DFT results

At the r2SCAN + spin-orbit coupling level, hole carriers in triclinic CaSrAs2O7 in P-1 (remark: The holes are so heavy that they may hop rather than move in bands, which the calculation assumes) shows an absolute Seebeck coefficient S(T = 900 K) at doping level N = 1e+18 cm⁻³ of 856 μV/K, an absolute Seebeck coefficient S(T = 900 K) at doping level N = 1e+19 cm⁻³ of 657 μV/K, an absolute Seebeck coefficient S(T = 900 K) at doping level N = 1e+20 cm⁻³ of 459 μV/K and an absolute Seebeck coefficient S(T = 900 K) at doping level N = 1e+21 cm⁻³ of 262 μV/K.
According to HSE06 + spin-orbit coupling, electrons in Sr2Bi3 in Pnna has an absolute Seebeck coefficient S(T = 900 K) at doping level N = 1e+18 cm⁻³ of -14 μV/K, an absolute Seebeck coefficient S(T = 900 K) at doping level N = 1e+19 cm⁻³ of -14 μV/K, an absolute Seebeck coefficient S(T = 900 K) at doping level N = 1e+20 cm⁻³ of -14 μV/K and an absolute Seebeck coefficient S(T = 900 K) at doping level N = 1e+21 cm⁻³ of -9 μV/K.
According to r2SCAN + spin-orbit coupling, electrons as charge carriers in cubic CaKCl3 in Pm-3m has an absolute Seebeck coefficient S(T = 900 K) at doping level N = 1e+18 cm⁻³ of -540 μV/K, an absolute Seebeck coefficient S(T = 900 K) at doping level N = 1e+19 cm⁻³ of -343 μV/K and an absolute Seebeck coefficient S(T = 900 K) at doping level N = 1e+20 cm⁻³ of -161 μV/K.
According to HSE06 + spin-orbit coupling, electrons in Ba4InNbO8 in Cmmm has an absolute Seebeck coefficient S(T = 900 K) at doping level N = 1e+18 cm⁻³ of -715 μV/K, an absolute Seebeck coefficient S(T = 900 K) at doping level N = 1e+19 cm⁻³ of -517 μV/K, an absolute Seebeck coefficient S(T = 900 K) at doping level N = 1e+20 cm⁻³ of -323 μV/K and an absolute Seebeck coefficient S(T = 900 K) at doping level N = 1e+21 cm⁻³ of -154 μV/K.
According to r2SCAN + spin-orbit coupling, hole carriers in tetragonal Rh2CaSi2 in I4/mmm (remark: The undoped crystal's own electrons and holes change the coefficient by 10 μV/K or more up to 10²¹ per cm³ at 300 K, up to 10²¹ at 600 K and up to 10²¹ at 900 K, and the second set's often at heavier doping and lower temperature too. Those values hang on the overlap, and on giving electrons and holes the same relaxation time. HSE06 gives these bands no gap) has an absolute Seebeck coefficient S(T = 900 K) at doping level N = 1e+18 cm⁻³ of 0 μV/K, an absolute Seebeck coefficient S(T = 900 K) at doping level N = 1e+19 cm⁻³ of 0 μV/K, an absolute Seebeck coefficient S(T = 900 K) at doping level N = 1e+20 cm⁻³ of 0 μV/K and an absolute Seebeck coefficient S(T = 900 K) at doping level N = 1e+21 cm⁻³ of 0 μV/K.
At the HSE level, electrons as charge carriers in cubic BiTb in Fm-3m shows an absolute Seebeck coefficient S(T = 900 K) at doping level N = 1e+18 cm⁻³ of -13 μV/K, an absolute Seebeck coefficient S(T = 900 K) at doping level N = 1e+19 cm⁻³ of -13 μV/K, an absolute Seebeck coefficient S(T = 900 K) at doping level N = 1e+20 cm⁻³ of -15 μV/K and an absolute Seebeck coefficient S(T = 900 K) at doping level N = 1e+21 cm⁻³ of -24 μV/K.
According to r2SCAN + spin-orbit coupling, electrons as charge carriers in hexagonal PdNdAs in P6_3/mmc (remark: The undoped crystal's own electrons and holes change the coefficient by 10 μV/K or more up to 10²¹ per cm³ at 300 K, up to 10²¹ at 600 K and up to 10²¹ at 900 K, and the second set's often at heavier doping and lower temperature too. Those values hang on the overlap, and on giving electrons and holes the same relaxation time. r2SCAN can close a real gap. In the DFT code and without spin-orbit coupling, HSE06 gives these bands no gap) has an absolute Seebeck coefficient S(T = 900 K) at doping level N = 1e+18 cm⁻³ of -15 μV/K, an absolute Seebeck coefficient S(T = 900 K) at doping level N = 1e+19 cm⁻³ of -15 μV/K, an absolute Seebeck coefficient S(T = 900 K) at doping level N = 1e+20 cm⁻³ of -18 μV/K and an absolute Seebeck coefficient S(T = 900 K) at doping level N = 1e+21 cm⁻³ of -39 μV/K.
At the HSE06 + spin-orbit coupling level, holes in Li2IrGa in F-43m shows an absolute Seebeck coefficient S(T = 900 K) at doping level N = 1e+18 cm⁻³ of -10 μV/K, an absolute Seebeck coefficient S(T = 900 K) at doping level N = 1e+19 cm⁻³ of -10 μV/K, an absolute Seebeck coefficient S(T = 900 K) at doping level N = 1e+20 cm⁻³ of -10 μV/K and an absolute Seebeck coefficient S(T = 900 K) at doping level N = 1e+21 cm⁻³ of -11 μV/K.
At the HSE06 + spin-orbit coupling level, electrons as charge carriers in cubic TiS2 shows an absolute Seebeck coefficient S(T = 900 K) at doping level N = 1e+19 cm⁻³ of -89 μV/K, an absolute Seebeck coefficient S(T = 900 K) at doping level N = 1e+20 cm⁻³ of -170 μV/K and an absolute Seebeck coefficient S(T = 900 K) at doping level N = 1e+21 cm⁻³ of -79 μV/K.
At the HSE06 + spin-orbit coupling level, electrons in Ba2SrTi3O9 in Cmm2 shows an absolute Seebeck coefficient S(T = 900 K) at doping level N = 1e+18 cm⁻³ of -668 μV/K, an absolute Seebeck coefficient S(T = 900 K) at doping level N = 1e+19 cm⁻³ of -470 μV/K, an absolute Seebeck coefficient S(T = 900 K) at doping level N = 1e+20 cm⁻³ of -276 μV/K and an absolute Seebeck coefficient S(T = 900 K) at doping level N = 1e+21 cm⁻³ of -116 μV/K.
At the HSE06 + spin-orbit coupling level, electrons as charge carriers in tetragonal BiF5 in I4/m shows an absolute Seebeck coefficient S(T = 900 K) at doping level N = 1e+18 cm⁻³ of -633 μV/K, an absolute Seebeck coefficient S(T = 900 K) at doping level N = 1e+19 cm⁻³ of -436 μV/K, an absolute Seebeck coefficient S(T = 900 K) at doping level N = 1e+20 cm⁻³ of -244 μV/K and an absolute Seebeck coefficient S(T = 900 K) at doping level N = 1e+21 cm⁻³ of -93 μV/K.
At the HSE06 + spin-orbit coupling level, electrons in KInTe2 in I4/mcm shows an absolute Seebeck coefficient S(T = 900 K) at doping level N = 1e+18 cm⁻³ of -565 μV/K, an absolute Seebeck coefficient S(T = 900 K) at doping level N = 1e+19 cm⁻³ of -372 μV/K, an absolute Seebeck coefficient S(T = 900 K) at doping level N = 1e+20 cm⁻³ of -213 μV/K and an absolute Seebeck coefficient S(T = 900 K) at doping level N = 1e+21 cm⁻³ of -94 μV/K.
According to r2SCAN + spin-orbit coupling, electrons in 2H-MoS2 in P63/mmc (remark: The undoped crystal's own electrons and holes change the coefficient by 10 μV/K or more up to 10¹⁸ per cm³ at 900 K, and the second set's often at heavier doping and lower temperature too. Those values hang on the gap, and on giving electrons and holes the same relaxation time. r2SCAN usually makes a gap too narrow. HSE06 gives these bands a gap of 1.42 eV) has an absolute Seebeck coefficient S(T = 900 K) at doping level N = 1e+18 cm⁻³ of -598 μV/K, an absolute Seebeck coefficient S(T = 900 K) at doping level N = 1e+19 cm⁻³ of -571 μV/K, an absolute Seebeck coefficient S(T = 900 K) at doping level N = 1e+20 cm⁻³ of -376 μV/K and an absolute Seebeck coefficient S(T = 900 K) at doping level N = 1e+21 cm⁻³ of -185 μV/K.
According to HSE06 + spin-orbit coupling, electrons as charge carriers in orthorhombic Sc2SrS4 in Pnma has an absolute Seebeck coefficient S(T = 900 K) at doping level N = 1e+18 cm⁻³ of -591 μV/K, an absolute Seebeck coefficient S(T = 900 K) at doping level N = 1e+19 cm⁻³ of -394 μV/K, an absolute Seebeck coefficient S(T = 900 K) at doping level N = 1e+20 cm⁻³ of -205 μV/K and an absolute Seebeck coefficient S(T = 900 K) at doping level N = 1e+21 cm⁻³ of -82 μV/K.
At the r2SCAN + spin-orbit coupling level, electrons in Ba3P2S8 in P-3m1 shows an absolute Seebeck coefficient S(T = 900 K) at doping level N = 1e+18 cm⁻³ of -576 μV/K, an absolute Seebeck coefficient S(T = 900 K) at doping level N = 1e+19 cm⁻³ of -379 μV/K, an absolute Seebeck coefficient S(T = 900 K) at doping level N = 1e+20 cm⁻³ of -194 μV/K and an absolute Seebeck coefficient S(T = 900 K) at doping level N = 1e+21 cm⁻³ of -64 μV/K.
At the r2SCAN + spin-orbit coupling level, electrons as charge carriers in orthorhombic InBiBa2Se5 in Cmc2_1 shows an absolute Seebeck coefficient S(T = 900 K) at doping level N = 1e+18 cm⁻³ of -622 μV/K, an absolute Seebeck coefficient S(T = 900 K) at doping level N = 1e+19 cm⁻³ of -425 μV/K, an absolute Seebeck coefficient S(T = 900 K) at doping level N = 1e+20 cm⁻³ of -234 μV/K and an absolute Seebeck coefficient S(T = 900 K) at doping level N = 1e+21 cm⁻³ of -68 μV/K.